Computed values

We ran r²SCAN+rVV10 on monoclinic Ba2Ag2Se3 (barium silver selenide) (C2/m) and found that its mean atomic volume is 28.0 Å^3/atom.